Calculated properties

r2SCAN+U shifted to the HSE06 gap run on trigonal NaSrCeF6 (P3, no. 143) finished: lowest photon energy with direct absorption coefficient α_dir ≥ 1 μm⁻¹ = 5.56 eV, calculated absorption onset energy minus bandgap = 0.72 eV, lowest photon energy with direct absorption coefficient α_dir ≥ 10 μm⁻¹ = 10.16 eV, absorption coefficient at 589 nm from direct transitions = 0.00 per μm, maximum theoretical PV efficiency for a 0.5-micrometer-thick absorber (direct absorption only) = 0.0 %
r2SCAN shifted to the HSE06 gap run on rhombohedral CaBi2SnO6 (R3, no. 146) finished: lowest photon energy with direct absorption coefficient α_dir ≥ 1 μm⁻¹ = 4.32 eV, calculated absorption onset energy minus bandgap = 0.08 eV, lowest photon energy with direct absorption coefficient α_dir ≥ 10 μm⁻¹ = 4.39 eV, absorption coefficient at 589 nm from direct transitions = 0.00 per μm, maximum theoretical PV efficiency for a 0.5-micrometer-thick absorber (direct absorption only) = 0.0 %
r2SCAN+rVV10 shifted to the HSE06 gap run on C10H17NO5S (P-1) finished: lowest photon energy with direct absorption coefficient α_dir ≥ 1 μm⁻¹ = 6.49 eV, calculated absorption onset energy minus bandgap = 0.23 eV, lowest photon energy with direct absorption coefficient α_dir ≥ 10 μm⁻¹ = 7.27 eV, absorption coefficient at 589 nm from direct transitions = 0.00 per μm, maximum theoretical PV efficiency for a 0.5-micrometer-thick absorber (direct absorption only) = 0.0 %
r2SCAN+rVV10 shifted to the HSE06 gap run on TbErCl6 (C2) (remark: 4f levels left out) finished: lowest photon energy with direct absorption coefficient α_dir ≥ 1 μm⁻¹ = 6.33 eV, calculated absorption onset energy minus bandgap = 0.35 eV, lowest photon energy with direct absorption coefficient α_dir ≥ 10 μm⁻¹ = 6.53 eV, absorption coefficient at 589 nm from direct transitions = 0.00 per μm, maximum theoretical PV efficiency for a 0.5-micrometer-thick absorber (direct absorption only) = 0.0 %
r2SCAN shifted to the HSE06 gap+SOC run on Bi2P4O13 (C2/c) finished: lowest photon energy with direct absorption coefficient α_dir ≥ 1 μm⁻¹ = 5.41 eV, calculated absorption onset energy minus bandgap = 0.08 eV, lowest photon energy with direct absorption coefficient α_dir ≥ 10 μm⁻¹ = 5.49 eV, absorption coefficient at 589 nm from direct transitions = 0.00 per μm, maximum theoretical PV efficiency for a 0.5-micrometer-thick absorber (direct absorption only) = 0.0 %
r2SCAN shifted to the HSE06 gap run on rhombohedral LuMg2Cr3S8 (R-3m, no. 166) finished: lowest photon energy with direct absorption coefficient α_dir ≥ 1 μm⁻¹ = 2.81 eV, calculated absorption onset energy minus bandgap = 0.25 eV, lowest photon energy with direct absorption coefficient α_dir ≥ 10 μm⁻¹ = 3.15 eV, absorption coefficient at 589 nm from direct transitions = 0.00 per μm, maximum theoretical PV efficiency for a 0.5-micrometer-thick absorber (direct absorption only) = 6.2 %
r2SCAN shifted to the HSE06 gap run on rhombohedral SrPdF6 (R-3m, no. 166) finished: lowest photon energy with direct absorption coefficient α_dir ≥ 1 μm⁻¹ = 4.52 eV, calculated absorption onset energy minus bandgap = 0.29 eV, lowest photon energy with direct absorption coefficient α_dir ≥ 10 μm⁻¹ = 5.82 eV, absorption coefficient at 589 nm from direct transitions = 0.00 per μm, maximum theoretical PV efficiency for a 0.5-micrometer-thick absorber (direct absorption only) = 0.0 %
r2SCAN+rVV10 shifted to the HSE06 gap run on orthorhombic Na2PbI4 (Cmmm, no. 65) finished: lowest photon energy with direct absorption coefficient α_dir ≥ 1 μm⁻¹ = 3.75 eV, calculated absorption onset energy minus bandgap = 0.19 eV, lowest photon energy with direct absorption coefficient α_dir ≥ 10 μm⁻¹ = 4.14 eV, absorption coefficient at 589 nm from direct transitions = 0.00 per μm, maximum theoretical PV efficiency for a 0.5-micrometer-thick absorber (direct absorption only) = 0.4 %
r2SCAN shifted to the HSE06 gap run on CuGeO3 (Pbam) finished: lowest photon energy with direct absorption coefficient α_dir ≥ 1 μm⁻¹ = 4.13 eV, calculated absorption onset energy minus bandgap = 0.11 eV, lowest photon energy with direct absorption coefficient α_dir ≥ 10 μm⁻¹ = 4.36 eV, absorption coefficient at 589 nm from direct transitions = 0.00 per μm, maximum theoretical PV efficiency for a 0.5-micrometer-thick absorber (direct absorption only) = 0.0 %
r2SCAN+rVV10 shifted to the HSE06 gap run on C8H10Cl2MnN4O2 (C2/c) finished: lowest photon energy with direct absorption coefficient α_dir ≥ 1 μm⁻¹ = 2.85 eV, calculated absorption onset energy minus bandgap = 0.01 eV, lowest photon energy with direct absorption coefficient α_dir ≥ 10 μm⁻¹ = 4.81 eV, absorption coefficient at 589 nm from direct transitions = 0.00 per μm, maximum theoretical PV efficiency for a 0.5-micrometer-thick absorber (direct absorption only) = 5.3 %
r2SCAN+rVV10 shifted to the HSE06 gap run on tetragonal CsLi2NbS4 (I-42m, no. 121) finished: lowest photon energy with direct absorption coefficient α_dir ≥ 1 μm⁻¹ = 3.09 eV, calculated absorption onset energy minus bandgap = 0.10 eV, lowest photon energy with direct absorption coefficient α_dir ≥ 10 μm⁻¹ = 3.37 eV, absorption coefficient at 589 nm from direct transitions = 0.00 per μm, maximum theoretical PV efficiency for a 0.5-micrometer-thick absorber (direct absorption only) = 3.5 %
r2SCAN+rVV10 shifted to the HSE06 gap run on triclinic C16H19ClO2S (P-1, no. 2) finished: lowest photon energy with direct absorption coefficient α_dir ≥ 1 μm⁻¹ = 4.12 eV, calculated absorption onset energy minus bandgap = 0.02 eV, absorption coefficient at 589 nm from direct transitions = 0.00 per μm, maximum theoretical PV efficiency for a 0.5-micrometer-thick absorber (direct absorption only) = 0.0 %